According to DFT-PBEsol, InHg<sub>2</sub>Ag<sub>3</sub> [P2/c] has a net moment of 0.00 μB per formula unit.
According to DFT-r2SCAN, ScKP<sub>2</sub>O<sub>7</sub> [R3m] has a net moment per formula unit of 0.00 μB.
At the DFT-r2SCAN level, Pt<sub>2</sub>NiFeMn [Cm] shows a net magnetic moment of 8.5 μB per formula unit.
At the mBEEF level, NiCoV<sub>2</sub>Si<sub>2</sub> [P-4m2] (remark: doubtful; another spin order may be lower) shows a magnetic moment of 0.99 μB per formula unit.
According to revPBE, Ni<sub>6</sub>PtPd [Pmm2] (remark: another spin order may be lower) has a net magnetic moment of 4.73 μB per formula unit.
According to r2SCAN+rVV10, Dy<sub>2</sub>RbCl<sub>7</sub> [Pnma] (remark: 4f moments left out) has a magnetic moment per formula unit of 0.00 μB.
According to DFT-r2SCAN, KNbMnH6 [C2/c] has a total magnetic moment per formula unit of 0.00 μB.
According to DFT-r2SCAN, Ga<sub>12</sub>RuY<sub>4</sub> [Im-3m] has a magnetic moment of 0.00 μB per formula unit.
According to optB88-vdW, Bi<sub>2</sub>MnS<sub>4</sub> [R-3m] (remark: another spin order may be lower) has a total spin moment of 5.00 μB/formula unit.
At the DFT-HSE06 level, Cr3NbHf2N6 [P3m1] (remark: another spin order may be lower) shows a total spin moment per formula unit of 7.10 μB.
At the DFT (LDA) level, L12 FePd<sub>3</sub> shows a total spin moment per formula unit of 4.22 μB.
At the optB88-vdW+SOC level, FeCaSrBaS<sub>6</sub> [F-43m] (remark: another spin order may be lower) shows a net moment per formula unit of 3.01 μB.
At the DFT-r2SCAN level, MnFe<sub>2</sub>Si [P4/mmm] shows a net moment of 7.22 μB per formula unit.
At the DFT-HSE06 level, NiRh<sub>3</sub> [I4/mmm] shows a net magnetic moment per formula unit of 2.13 μB.
According to r2SCAN+U, monoclinic KPb₂CeBr₈ [#10] has a total spin moment of 1.00 μB/formula unit.
At the r2SCAN+rVV10 level, Ni<sub>5</sub>Cr [P4/mmm] (remark: another spin order may be lower) shows a net moment of 3.68 μB/formula unit.
According to DFT-r2SCAN, Pd<sub>7</sub>Ge [Fm-3m] has a magnetic moment of 0.00 μB per formula unit.
According to r2SCAN+rVV10, Y<sub>8</sub>CN<sub>3</sub> [R-3m] has a net magnetic moment per formula unit of 0.00 μB.
At the r2SCAN+rVV10 level, La2ZnNiS5 [P4/ncc] shows a magnetic moment of 0.00 μB/formula unit.
At the DFT-PBEsol level, MnP [Pnma] (remark: other calculations of this phase find no net moment) shows a net magnetic moment of 1.23 μB per formula unit.
At the r2SCAN+rVV10 level, SiOS<sub>3</sub> [P3<sub>1</sub>] shows a magnetic moment of 0.00 μB per formula unit.
According to DFT-r2SCAN, Sn<sub>2</sub>CoMn<sub>2</sub> [Ibam] has a total magnetic moment of 0.00 μB/formula unit.
According to DFT-r2SCAN, Mg<sub>5</sub>N<sub>2</sub>S<sub>2</sub> [P-3m1] has a total spin moment of 0.00 μB/formula unit.
According to N12, ULi<sub>2</sub>Br<sub>6</sub> [C2/m] has a magnetic moment of 2.00 μB/formula unit.